Simulation summary

Ag<sub>2</sub>Zn<sub>6</sub>Ga<sub>3</sub> [P-1, #2] was studied in r2SCAN, where its energy above the convex hull equals 73 meV/atom, its cohesive energy equals 2.05 eV/atom, its density of states at the Fermi level equals 0.24 per eV per atom, its bare electronic specific heat coefficient γ equals 6.4 mJ/(mol K²) and its D<sub>calc</sub> equals 7.80 g/cm^3.

LaScZnGa [F-43m, #216] was studied in r2SCAN, where its energy above the convex hull equals 89 meV/atom, its cohesive energy equals 3.53 eV/atom, its density of states at the Fermi level equals 0.76 per eV per atom, its bare electronic specific heat coefficient γ equals 7.12 mJ/(mol K²) and its D<sub>calc</sub> equals 5.81 g/cm^3.

Within r²SCAN+U, Tl2Pu2Br7 [Cmmm] is found to have an energy above the convex hull of 27 meV/atom, a density of states at the Fermi level of 0.77 per eV per atom, a bare electronic specific heat coefficient γ of 19.9 mJ/(mol K²), a D<sub>calc</sub> of 6.13 g/cm^3 and a Fermi-level DOS including spin-orbit effects of 0.86 per eV per atom.

Within PBEsol+DMFT, Ta<sub>7</sub>Co [Im-3m, #229] (lattice fixed to that of V<sub>7</sub>Co) is found to have a Sommerfeld coefficient γ of 9.984 mJ/(mol K²).

Within r2SCAN, MgO2 [Pa-3] is found to have a min. optical phonon freq. at Γ (imag. as negative) of 228.0 1/cm, an orientation-averaged linear thermal expansion coefficient α<sub>L</sub>(300 K) of 8.068 10⁻⁶/K, an average Grüneisen parameter at 300 K of 1.131, a constant-pressure heat capacity at 300 K of 53.52 J/(mol K) and an absolute entropy at 298.15 K of 40.89 J/(mol K).

ZrMoSi<sub>4</sub>C<sub>6</sub> [Pmm2, #25] was studied in PBEsol+DMFT, where its Sommerfeld coefficient γ equals 4.91 mJ/(mol K²).

Within r²SCAN+rVV10, melt-quenched amorphous Si<sub>29.4</sub>Li<sub>7.8</sub>O<sub>62.8</sub> (remark: a learned potential made the glass) is found to have a lattice vibrational entropy at 300 K of 1.73 k_B per atom and a zero point energy E<sub>ZP</sub> of 101 meV/atom.

Within r2SCAN, Zr<sub>2</sub>TiRh<sub>4</sub>As<sub>4</sub> [Pm, #6] is found to have an energy above the convex hull of 95 meV/atom, a cohesive energy of 5.40 eV/atom, a density of states at the Fermi level of 0.73 per eV per atom, a bare electronic specific heat coefficient γ of 18.9 mJ/(mol K²) and a D<sub>calc</sub> of 8.38 g/cm^3.

MgZrNiCu [F-43m, #216] was studied in r2SCAN, where its energy above the convex hull equals 59 meV/atom, its cohesive energy equals 4.21 eV/atom, its density of states at the Fermi level equals 0.77 per eV per atom, its bare electronic specific heat coefficient γ equals 7.24 mJ/(mol K²) and its D<sub>calc</sub> equals 6.37 g/cm^3.

Hf<sub>2</sub>CoMg [F-43m, #216] was studied in PBEsol+DMFT, where its Sommerfeld coefficient γ equals 21.612 mJ/(mol K²).

Co4Ni3Pt3Cu2 [I4/mmm] was studied in PBEsol+DMFT, where its Sommerfeld coefficient γ equals 217.9 mJ/(mol K²).

Sc<sub>4</sub>Rh<sub>3</sub>Ga [P4/mmm, #123] was studied in r2SCAN, where its energy above the convex hull equals 11 meV/atom, its cohesive energy equals 5.37 eV/atom, its density of states at the Fermi level equals 0.34 per eV per atom, its bare electronic specific heat coefficient γ equals 6.40 mJ/(mol K²) and its D<sub>calc</sub> equals 6.78 g/cm^3.

Within r2SCAN, NiPd<sub>12</sub>Al<sub>3</sub> [P4/mmm, #123] is found to have an energy above the convex hull of 60 meV/atom, a cohesive energy of 4.48 eV/atom, a density of states at the Fermi level of 0.72 per eV per atom, a bare electronic specific heat coefficient γ of 27.2 mJ/(mol K²) and a D<sub>calc</sub> of 10.23 g/cm^3.

GdCoGa<sub>2</sub> [Cmmm, #65] was studied in r2SCAN, where its energy above the convex hull equals 49 meV/atom, its cohesive energy equals 4.11 eV/atom, its density of states at the Fermi level equals 0.56 per eV per atom, its bare electronic specific heat coefficient γ equals 5.28 mJ/(mol K²) and its D<sub>calc</sub> equals 8.10 g/cm^3.

HfTeS [P3m1, #156] was studied in r²SCAN+rVV10, where its energy above the convex hull equals 20 meV/atom, its cohesive energy equals 5.46 eV/atom, its density of states at the Fermi level equals 0.04 per eV per atom, its bare electronic specific heat coefficient γ equals 0.27 mJ/(mol K²), its D<sub>calc</sub> equals 7.05 g/cm^3 and its E<sub>form</sub> (SOC) equals -1.370 eV/atom.

Within PBEsol+DMFT, Mo<sub>2</sub>RhCu [P4/mmm, #123] is found to have a Sommerfeld coefficient γ of 12.560 mJ/(mol K²).

Nb<sub>6</sub>CN<sub>5</sub> [P-6m2, #187] was studied in PBEsol+DMFT, where its Sommerfeld coefficient γ equals 8.68 mJ/(mol K²).

triiron tetrasulfide (Fe3S4) [C2/m, #12] was studied in PBEsol+DMFT, where its Sommerfeld coefficient γ equals 59.906 mJ/(mol K²).

Within r2SCAN, Sc<sub>2</sub>PtAu [Pmc2<sub>1</sub>, #26] is found to have an energy above the convex hull of 8 meV/atom, a cohesive energy of 5.37 eV/atom, a density of states at the Fermi level of 0.64 per eV per atom, a bare electronic specific heat coefficient γ of 6.04 mJ/(mol K²), a D<sub>calc</sub> of 10.37 g/cm^3 and an E<sub>form</sub> (SOC) of -1.095 eV/atom.

Within PBEsol+DMFT, LaIrPd [Imma, #74] (+1.5% (001) biaxial strain) is found to have a Sommerfeld coefficient γ of 4.113 mJ/(mol K²).

Within PET-MAD, harmonic, at constant volume, on a structure that the potential relaxed and DFT didn't, KHg<sub>2</sub>F<sub>5</sub> [P2<sub>1</sub>/c, #14] (element: F) is found to have a harmonic vibrational heat capacity at T = 298 K using a machine-learning force field (MLFF) of 184.8 J/(mol K).

Within r2SCAN, Y2Pt3Si5 [Ibam] is found to have an energy above the convex hull of 0.0 meV/atom, a cohesive energy of 5.89 eV/atom, a density of states at the Fermi level of 0.23 per eV per atom, a bare electronic specific heat coefficient γ of 5.5 mJ/(mol K²), a D<sub>calc</sub> of 8.84 g/cm^3 and an E<sub>form</sub> (SOC) of -1.018 eV/atom.

Co<sub>2</sub>HfSi<sub>2</sub> [Fmmm, #69] was studied in PBEsol+DMFT, where its Sommerfeld coefficient γ equals 7.580 mJ/(mol K²).

VMn<sub>2</sub>Zn [P4/mmm, #123] was studied in r2SCAN, where its energy above the convex hull equals 90 meV/atom, its cohesive energy equals 3.31 eV/atom, its density of states at the Fermi level equals 0.60 per eV per atom, its bare electronic specific heat coefficient γ equals 5.64 mJ/(mol K²) and its D<sub>calc</sub> equals 6.84 g/cm^3.

Within r2SCAN, Sr<sub>2</sub>TeF<sub>2</sub> [I4/mmm, #139] is found to have a constant-volume heat capacity (Cv, 50 K) of 40.5 J/(mol K), a constant-volume heat capacity (Cv, 100 K) of 79.0 J/(mol K), a constant-volume heat capacity (Cv, 200 K) of 108.5 J/(mol K), a constant-volume heat capacity (Cv, 298 K) of 117.0 J/(mol K), a constant-volume heat capacity (Cv, 600 K) of 122.5 J/(mol K) and a constant-volume heat capacity (Cv, 1000 K) of 124.0 J/(mol K).

Within PBEsol+DMFT, RhPtAl<sub>2</sub> [P4/mmm, #123] is found to have a Sommerfeld coefficient γ of 2.384 mJ/(mol K²).

Within PBEsol+DMFT, Ni4AuSn3 [P4/mmm] (on the lattice of Ni4AuGa3) is found to have a Sommerfeld coefficient γ of 7.168 mJ/(mol K²).

Within r2SCAN, WCo<sub>2</sub>Pt [I-4m2, #119] is found to have an energy above the convex hull of 77 meV/atom, a cohesive energy of 5.83 eV/atom, a density of states at the Fermi level of 0.53 per eV per atom, a bare electronic specific heat coefficient γ of 4.96 mJ/(mol K²), a D<sub>calc</sub> of 15.84 g/cm^3 and an E<sub>form</sub> (SOC) of -0.050 eV/atom.

Mg2ZnGa [P4/mmm] was studied in r2SCAN, where its energy above the convex hull equals 73 meV/atom, its cohesive energy equals 2.02 eV/atom, its density of states at the Fermi level equals 0.33 per eV per atom, its bare electronic specific heat coefficient γ equals 3.08 mJ/(mol K²) and its D<sub>calc</sub> equals 4.26 g/cm^3.

Within r²SCAN+rVV10, Bi2InTe4 [R-3m] is found to have an energy above the convex hull of 35 meV/atom, a cohesive energy of 2.82 eV/atom, a density of states at the Fermi level of 0.51 per eV per atom, a bare electronic specific heat coefficient γ of 8.47 mJ/(mol K²), a D<sub>calc</sub> of 7.43 g/cm^3 and an E<sub>form</sub> (SOC) of -0.233 eV/atom.

Within r²SCAN+rVV10, BaC<sub>2</sub>O<sub>4</sub>·2H<sub>2</sub>O [P2<sub>1</sub>/c, #14] is found to have a 50 K vibrational entropy of 20 J/(mol K), a 100 K vibrational entropy of 64 J/(mol K), a 200 K vibrational entropy of 142 J/(mol K), a 298 K vibrational entropy of 204 J/(mol K), a 600 K vibrational entropy of 347 J/(mol K) and a 1000 K vibrational entropy of 477 J/(mol K).

VW<sub>3</sub>N<sub>4</sub> [Amm2, #38] (lattice fixed to that of TaW<sub>3</sub>N<sub>4</sub>) was studied in PBEsol+DMFT, where its Sommerfeld coefficient γ equals 13.072 mJ/(mol K²).